First-principles data

r2SCAN predicts that Sr4NiPd3Se8 (space group C2/m) has a ΔH_mix relative to SrPdSe2 (Cmcm) and SrNiSe2 (Cmcm) of 2.433 meV/atom.